Simulation summary

According to r2SCAN, Pt3Zn2Al (Cmmm) has a density of states within about 0.2 eV of the Fermi level of 0.255 states/eV per atom.
At the MS0 level, Au (-0.75% uniaxial strain along [111]) shows a density of states within about 0.2 eV of the Fermi level of 0.280 states/eV per atom, a mean Fermi velocity of 13.53 10⁵ m/s, a Drude plasma energy (mean over directions) of 9.058 eV, a Drude plasma energy (in the basal plane) of 9.070 eV, a Drude plasma energy (along c) of 9.034 eV and a resistivity times mean free path, ρλ (mean over directions) of 8.245 10⁻¹⁶ Ω m². In experiments on unstrained Au (Fm-3m), the plasma energy is 8.9 eV (Drude fit with constant interband permittivity), the plasma energy is 9.02 eV (Drude fit to measurements, epsilon infinity taken as 1) and the plasma energy is 9.1 eV (Drude model parameter).
According to LDA, PdCo3GeSi3 (R3) has a density of states within about 0.2 eV of the Fermi level of 0.439 states/eV per atom.
According to TM, La2Mo2C3 (lanthanum molybdenum carbide) (C2/m) (+3% biaxial strain in the (100) plane) (remark: doubtful: the average over energy may be far from the value at the Fermi level itself, and can even change the other way) has a density of states within about 0.2 eV of the Fermi level of 0.430 states/eV per atom.
At the LDA level, Ti2SiGe (Pmmm) shows a density of states within about 0.2 eV of the Fermi level of 0.573 states/eV per atom and a mean Fermi velocity of 3.832 10⁵ m/s.
According to PBEsol, PdB (palladium boride) (P4/nmm) (remark: doubtful: the k-mesh, or the interpolation on it, may be too coarse) has a density of states within about 0.2 eV of the Fermi level of 0.252 states/eV per atom and a mean Fermi velocity of 4.634 10⁵ m/s.
According to r2SCAN+SOC, a (100)-oriented surface of Ta-W-Mo compound Ta6WMo (I4/mmm) (9.1 Å film) has a density of states within about 0.2 eV of the Fermi level of 0.923 states/eV per atom.
According to r2SCAN, the Mo-Co-Ru compound Mo3Co3Ru (R3m) (at 8 GPa) has a density of states within about 0.2 eV of the Fermi level of 0.895 states/eV per atom, a spin polarisation near the Fermi level of -6.77 % and a largest spin moment on one atom of 1.769 μB.
According to LDA, PdNiO2 (palladium nickel oxide) (R-3m) (+1% biaxial strain in the (0001) plane, other dimensions held) has a density of states within about 0.2 eV of the Fermi level of 0.618 states/eV per atom, a mean Fermi velocity of 3.118 10⁵ m/s, an energy relative to the unstrained cell of 2.451 meV/atom and a mean in-plane stress, positive in tension of 4.253 GPa.
According to PBEsol, the Nb-W-Mo compound NbW3Mo (Fmm2) has a density of states within about 0.2 eV of the Fermi level of 0.447 states/eV per atom.
At the AM05 level, Ta3VC4 (tantalum vanadium carbide) (Pm-3m) (+1.6% uniaxial strain along [001], other dimensions held) shows a density of states within about 0.2 eV of the Fermi level of 0.451 states/eV per atom.
At the WC level, the (0001) surface of Pd3In (P63/mmc) (20.4 Å film) shows a density of states within about 0.2 eV of the Fermi level of 0.858 states/eV per atom.